Calculated properties

Q: What does r2SCAN+rVV10 give for amorphous BiLaHfOx (Bi:La:Hf = 54:26:20) (remark: a learned potential made the glass)?
A: The S_vib at room temperature is 3.24 k_B per atom and the zero point energy EZP is 52.4 meV per atom.

Task: estimate the r2SCAN result for Co–Fe–Sc–B glass (45 at.% Co, 28 at.% Fe, 5 at.% Sc and 22 at.% B) (remark: a learned potential made the glass).
Answer: S_vib at room temperature 2.97 k_B per atom and zero point energy EZP 49.7 meV per atom

Q: What does r2SCAN+rVV10 give for amorphous PTe (atomic ratio P:Te = 10:90) (remark: a learned potential made the glass)?
A: The S_vib at room temperature is 5.98 k_B per atom and the zero point energy EZP is 19.0 meV per atom.

Task: estimate the r2SCAN result for Co–Ta–P glass (65 at.% Co, 16 at.% Ta and 19 at.% P) (remark: a learned potential made the glass).
Answer: S_vib at room temperature 3.48 k_B per atom and zero point energy EZP 39.7 meV per atom